Computed values

At the r²SCAN level, Mg2PdO4 (Imma, orthorhombic) shows a conventional cell volume (28 atoms) of 305.2 Å³.
According to HSE, SrCa2O3 (P-3m1, trigonal) has a volume of the unit cell of 89.22 Å³ and a number of atoms in the cell of 6.
According to WC, NiAs-type MoN (P63/mmc) has a unit cell volume of 39.56 Å³, a number of atoms in the cell of 4 and a volume per atom of 9.890 Å³.
At the r²SCAN level, K2GeTe3O12 (R-3m, rhombohedral) shows a conventional cell volume (hexagonal axes) of 743.6 Å³, a number of formula units Z of 3 and a volume per atom of 13.77 Å³.
At the r²SCAN level, Ca2SiO3(OH)2 (Pbca, orthorhombic) shows a conventional cell volume of 921.6 Å³ and a number of formula units Z of 8.
At the r²SCAN level, BaThF6 (Fm-3m, cubic) shows a conventional cell volume of 905.2 Å³, a number of atoms in the cell of 32 and a volume per atom of 28.29 Å³.
At the r2SCAN+rVV10 level, La6SbAs2P3 (C2/m, monoclinic) shows a conventional cell volume of 705.6 Å³ and a number of atoms in the cell of 24.
According to r2SCAN+rVV10, Mn3Te2Cl4 (Pnnm, orthorhombic) has a unit cell volume (Z = 2) of 435.8 Å³.
According to r²SCAN, Hf3Pd4Bi2Sb2 (I-42m) has a unit-cell volume of 513.7 Å³ and a number of formula units Z of 2.
At the r²SCAN level, Bi2GaSbTe6 (Cm, monoclinic) shows a unit-cell volume (20 atoms) of 669.8 Å³.
According to HSEsol, Ag16BiGa7Al8Se32 (I-4, tetragonal) has a volume of the unit cell of 3132 Å³ and a number of formula units Z of 2.
At the r²SCAN level, Lu8MnGe3O20 (P1, triclinic) shows a volume of the unit cell (Z = 1) of 426.2 Å³.
At the MACE-MPA-0 (machine-learned potential) level, LuYAsSb (R3m, rhombohedral) shows a unit cell volume (hexagonal axes) of 317.6 Å³ and a number of formula units Z of 3.
At the r²SCAN level, Ca3La2N4 (Cmc2_1, orthorhombic) shows a unit cell volume (36 atoms) of 640.8 Å³ and a volume per atom of 17.80 Å³.
At the DFT-LDA level, Ge2As2Te5 (P-3m1) shows a cell volume V of 231.4 Å³ and a number of formula units Z of 1.
According to HSE03, CuPdNi2Ge2 (P4mm) has a volume of the conventional unit cell of 80.59 Å³, a number of formula units Z of 1 and a volume per atom of 13.43 Å³.
According to SevenNet-l3i5 (machine-learned potential), Ir6Pt4NiPd (P-1) has a unit cell volume of 176.8 Å³ and a number of formula units Z of 1.
According to r²SCAN, Rb2Cu7Te2S4 (Cmm2, orthorhombic) has a unit-cell volume (Z = 2) of 615.6 Å³ and a volume per atom of 20.52 Å³.
According to HSE, Cu2GeSSe2 (Cmc2_1, orthorhombic) has a volume of the conventional unit cell of 497.5 Å³ and a number of formula units Z of 4.
According to r²SCAN, Pd2Ge (P6_3/mmc, hexagonal) has a unit cell volume of 89.75 Å³ and a number of atoms in the cell of 6.
At the r²SCAN level, Y6N7 (Cm, monoclinic) shows a volume of the unit cell of 372.3 Å³ and a number of formula units Z of 2.
According to HSE, Ga2GeTe (I-42d, tetragonal) has a volume of the conventional unit cell of 428.3 Å³, a number of atoms in the cell of 16 and a volume per atom of 26.77 Å³.
At the r2SCAN+rVV10 level, Ti3Ru (Cmcm, orthorhombic) shows a cell volume V of 247.9 Å³ and a number of formula units Z of 4.
At the LAK level, wurtzite CdS (P63mc) shows a volume of the conventional unit cell (Z = 2) of 106.5 Å³.